With r2SCAN+rVV10, we obtain for Ca5Sb2Te2 (Cmce) an antimony electric field gradient (Vzz) of -4.28 ×10²¹ V/m², an EFG asymmetry (Sb) of 0.36, a magnitude of e²qQ/h at the Sb site of 56.2 MHz, a position of the highest-frequency peak in the antimony NQR spectrum of 16.5 MHz, a tellurium electric field gradient (Vzz) of 3.32 ×10²¹ V/m² and an EFG asymmetry (Te) of 0.13.
With r2SCAN + spin-orbit coupling, we obtain for CuP2 (P21/c) a spin splitting ΔEVB of 0.00 meV, a VB spin-splitting coefficient α of 0.00 eV Å, a magnitude of the conduction-band spin splitting of 0.00 meV and a coefficient α of the linear-in-k spin splitting in the conduction band of 0.00 eV Å.
Calculations on the (20-1) surface of Ag2Ga2Se3S (C2) (ending in Ag over S, from the bulk band edges) with DFT (r2SCAN) yield a surface IP of 5.60 eV.
With DFT (r2SCAN), we obtain for BaWO₃(SeO₃) (P2₁/c) a heat of formation of -2.18 eV atom⁻¹.
With DFT (r2SCAN), we obtain for YAl₃N₄ (Cm) (T = 600 K) a median phonon group velocity (heat-carrying modes, κ_max direction) of 3.2 km/s and a median τ of heat-carrying phonons along the κ_max direction of 4.9 ps.
With DFT (r2SCAN), we obtain for the (11-20) surface of MnZnGa (P63/mmc) a surface formation energy of 0.92 J/m2.
With r2SCAN+rVV10, we obtain for Mn₃CrSe₈ (R-3m) a manganese electric field gradient (Vzz) of 0.39 ×10²¹ V/m², an EFG asymmetry (Mn) of 0.19, a magnitude of e²qQ/h at the Mn site of 3.14 MHz and a position of the highest-frequency peak in the manganese NQR spectrum of 0.937 MHz.
Calculations on Na₃Mg(CO₃)₂Cl (Fd-3) (T = 300 K) with DFT (r2SCAN) yield a frequency at which the normalised accumulated lattice thermal conductivity reaches 50% of 51 cm-1 and a frequency at which the normalised accumulated lattice thermal conductivity reaches 90% of 179 cm-1.